DFT results

## BaH(OH) [P4/nmm]
r2SCAN, from the elastic constants results
polycrystalline longitudinal sound velocity: 4.15 km s⁻¹
vt (polycrystal): 2.31 km s⁻¹
θD from the elastic constants Cij: 313 K